triclinic CuP10 (space group P-1, triclinic) was studied in r²SCAN + spin-orbit coupling (remark: The undoped crystal's own electrons and holes change the coefficient by 10 μV/K or more up to 10¹⁸ per cm³ at 900 K, and the second set's often at heavier doping and lower temperature too. Those values hang on the gap, and on giving electrons and holes the same relaxation time. r2SCAN usually makes a gap too narrow. HSE06 gives these bands a gap of 1.67 eV), where its ratio of electrical conductivity to relaxation time along the highest-conductivity axis at 600 K without doping equals 0.00031 ×10¹⁸ per Ω m s, its ratio of electrical conductivity to relaxation time along the highest-conductivity axis at 900 K without doping equals 0.018 ×10¹⁸ per Ω m s, its relaxation-time-normalized conductivity at 600 K (undoped, second-highest principal value) equals 0.00015 ×10¹⁸ per Ω m s, its relaxation-time-normalized conductivity at 900 K (undoped, second-highest principal value) equals 0.0089 ×10¹⁸ per Ω m s, its electrical conductivity divided by relaxation time (undoped, third-best conducting axis, 600 K) equals 6.5e-05 ×10¹⁸ per Ω m s and its electrical conductivity divided by relaxation time (undoped, third-best conducting axis, 900 K) equals 0.0038 ×10¹⁸ per Ω m s.
orthorhombic Ba5TeSe4 (space group Immm, orthorhombic) was studied in r²SCAN + spin-orbit coupling, where its σ/τ at zero doping and T = 900 K equals 4e-05 ×10¹⁸ per Ω m s.
Within HSE06 + spin-orbit coupling, monoclinic AgYCaSe3 (space group P21/m, monoclinic) is found to have a ratio of electrical conductivity to relaxation time along the highest-conductivity axis at 900 K without doping of 0.00096 ×10¹⁸ per Ω m s, a relaxation-time-normalized conductivity at 900 K (undoped, second-highest principal value) of 0.00059 ×10¹⁸ per Ω m s and an electrical conductivity divided by relaxation time (undoped, third-best conducting axis, 900 K) of 7.6e-05 ×10¹⁸ per Ω m s.
AgIn3Se5 (space group P1) was studied in HSE06 + spin-orbit coupling, where its ratio of electrical conductivity to relaxation time along the highest-conductivity axis at 900 K without doping equals 0.0018 ×10¹⁸ per Ω m s, its relaxation-time-normalized conductivity at 900 K (undoped, second-highest principal value) equals 0.0017 ×10¹⁸ per Ω m s and its electrical conductivity divided by relaxation time (undoped, third-best conducting axis, 900 K) equals 0.0015 ×10¹⁸ per Ω m s.
orthorhombic CuKO2 (space group Cmcm, orthorhombic) was studied in r²SCAN + spin-orbit coupling (remark: The undoped crystal's own electrons and holes change the coefficient by 10 μV/K or more up to 10¹⁸ per cm³ at 900 K, and the second set's often at heavier doping and lower temperature too. Those values hang on the gap, and on giving electrons and holes the same relaxation time. r2SCAN usually makes a gap too narrow. HSE06 gives these bands a gap of 2.97 eV), where its a-axis electrical conductivity per relaxation time σ/τ of the undoped material at 600 K equals 1.4e-05 ×10¹⁸ per Ω m s, its a-axis electrical conductivity per relaxation time σ/τ of the undoped material at 900 K equals 0.0011 ×10¹⁸ per Ω m s, its intrinsic b-axis conductivity per unit relaxation time (σ_b/τ) at T = 600 K equals 2.7e-05 ×10¹⁸ per Ω m s, its intrinsic b-axis conductivity per unit relaxation time (σ_b/τ) at T = 900 K equals 0.0020 ×10¹⁸ per Ω m s, its relaxation-time-normalized electrical conductivity of the undoped crystal parallel to the c axis at 600 K equals 0.00026 ×10¹⁸ per Ω m s and its relaxation-time-normalized electrical conductivity of the undoped crystal parallel to the c axis at 900 K equals 0.028 ×10¹⁸ per Ω m s.
Within r²SCAN + spin-orbit coupling, orthorhombic Sr2C3 (space group Fdd2, orthorhombic) (remark: The undoped crystal's own electrons and holes change the coefficient by 10 μV/K or more up to 10¹⁸ per cm³ at 900 K, and the second set's often at heavier doping and lower temperature too. Those values hang on the gap, and on giving electrons and holes the same relaxation time. r2SCAN usually makes a gap too narrow. HSE06 gives these bands a gap of 1.70 eV) is found to have an a-axis electrical conductivity per relaxation time σ/τ of the undoped material at 900 K of 0.0026 ×10¹⁸ per Ω m s, an intrinsic b-axis conductivity per unit relaxation time (σ_b/τ) at T = 900 K of 0.0019 ×10¹⁸ per Ω m s and a relaxation-time-normalized electrical conductivity of the undoped crystal parallel to the c axis at 900 K of 0.0059 ×10¹⁸ per Ω m s.
Within r²SCAN + spin-orbit coupling, hexagonal PbAgLa (space group P63mc, hexagonal) (remark: The undoped crystal's own electrons and holes change the coefficient by 10 μV/K or more up to 10²⁰ per cm³ at 300 K, up to 10²⁰ at 600 K and up to 10²⁰ at 900 K, and the second set's often at heavier doping and lower temperature too. Those values, of which some even have their sign reversed, hang on the overlap, and on giving electrons and holes the same relaxation time. r2SCAN can close a real gap) is found to have a σ/τ at zero doping and T = 300 K of 18 ×10¹⁸ per Ω m s, a σ/τ at zero doping and T = 600 K of 19 ×10¹⁸ per Ω m s and a σ/τ at zero doping and T = 900 K of 22 ×10¹⁸ per Ω m s.
orthorhombic BaP4Te2 (space group Pnma, orthorhombic) was studied in HSE06 + spin-orbit coupling, where its a-axis electrical conductivity per relaxation time σ/τ of the undoped material at 900 K equals 0.00024 ×10¹⁸ per Ω m s, its intrinsic b-axis conductivity per unit relaxation time (σ_b/τ) at T = 900 K equals 0.00026 ×10¹⁸ per Ω m s and its relaxation-time-normalized electrical conductivity of the undoped crystal parallel to the c axis at 900 K equals 0.00031 ×10¹⁸ per Ω m s.
PdB2O4 (space group I-42d) was studied in r²SCAN + spin-orbit coupling (remark: The undoped crystal's own electrons and holes change the coefficient by 10 μV/K or more up to 10¹⁹ per cm³ at 900 K, and the second set's often at heavier doping and lower temperature too. Those values hang on the gap, and on giving electrons and holes the same relaxation time. r2SCAN usually makes a gap too narrow. HSE06 gives these bands a gap of 2.92 eV; The holes are so heavy that they may hop rather than move in bands, which the calculation assumes), where its σ/τ at zero doping and T = 600 K equals 7.9e-05 ×10¹⁸ per Ω m s and its σ/τ at zero doping and T = 900 K equals 0.0060 ×10¹⁸ per Ω m s.
Within r²SCAN + spin-orbit coupling, rhombohedral V2Ba3S8 (space group R-3m, rhombohedral) is found to have a σ/τ at zero doping and T = 900 K of 0.0017 ×10¹⁸ per Ω m s.
Within r²SCAN + spin-orbit coupling, Sr2AuSb (space group Fm-3m) (remark: The undoped crystal's own electrons and holes change the coefficient by 10 μV/K or more up to 10¹⁸ per cm³ at 600 K and up to 10¹⁹ at 900 K, and the second set's often at heavier doping and lower temperature too. Those values hang on the gap, and on giving electrons and holes the same relaxation time. r2SCAN usually makes a gap too narrow. HSE06 gives these bands a gap of 0.70 eV) is found to have a σ/τ at zero doping and T = 600 K of 0.024 ×10¹⁸ per Ω m s and a σ/τ at zero doping and T = 900 K of 0.45 ×10¹⁸ per Ω m s.
monoclinic BiBaO3 (space group C2/m, monoclinic) was studied in HSE06 + spin-orbit coupling, where its ratio of electrical conductivity to relaxation time along the highest-conductivity axis at 600 K without doping equals 0.050 ×10¹⁸ per Ω m s, its ratio of electrical conductivity to relaxation time along the highest-conductivity axis at 900 K without doping equals 0.56 ×10¹⁸ per Ω m s, its relaxation-time-normalized conductivity at 600 K (undoped, second-highest principal value) equals 0.034 ×10¹⁸ per Ω m s, its relaxation-time-normalized conductivity at 900 K (undoped, second-highest principal value) equals 0.41 ×10¹⁸ per Ω m s, its electrical conductivity divided by relaxation time (undoped, third-best conducting axis, 600 K) equals 0.028 ×10¹⁸ per Ω m s and its electrical conductivity divided by relaxation time (undoped, third-best conducting axis, 900 K) equals 0.36 ×10¹⁸ per Ω m s.
Ag2HgSnTe3S (space group Cm) was studied in HSE06 + spin-orbit coupling, where its electrical conductivity divided by relaxation time (undoped, third-best conducting axis, 300 K) equals 0.00016 ×10¹⁸ per Ω m s, its electrical conductivity divided by relaxation time (undoped, third-best conducting axis, 600 K) equals 0.034 ×10¹⁸ per Ω m s and its electrical conductivity divided by relaxation time (undoped, third-best conducting axis, 900 K) equals 0.28 ×10¹⁸ per Ω m s.
monoclinic TaSb2 (space group C2/m, monoclinic) was studied in r²SCAN + spin-orbit coupling (remark: The undoped crystal's own electrons and holes change the coefficient by 10 μV/K or more up to 10²⁰ per cm³ at 300 K, up to 10²¹ at 600 K and up to 10²¹ at 900 K, and the second set's often at heavier doping and lower temperature too. Those values, of which some even have their sign reversed, hang on the overlap, and on giving electrons and holes the same relaxation time. HSE06 gives these bands no gap), where its electrical conductivity divided by relaxation time (undoped, third-best conducting axis, 300 K) equals 20 ×10¹⁸ per Ω m s, its electrical conductivity divided by relaxation time (undoped, third-best conducting axis, 600 K) equals 26 ×10¹⁸ per Ω m s and its electrical conductivity divided by relaxation time (undoped, third-best conducting axis, 900 K) equals 32 ×10¹⁸ per Ω m s.
Within r²SCAN + spin-orbit coupling, tetragonal LiSi2B (space group P42/nmc, tetragonal) is found to have a σ/τ at zero doping and T = 900 K of 0.0034 ×10¹⁸ per Ω m s.